| compound | space group | case | theory | birefringence (extraordinary less ordinary index) |
|---|---|---|---|---|
| ordered Cs0.25Rb0.75I | Pm-3m, #221 | - | DFT-PBEsol | 0.000 |
| zinc-blende CdTe | F-43m, #216 | at 3 GPa | DFT-PBE | 0.000 |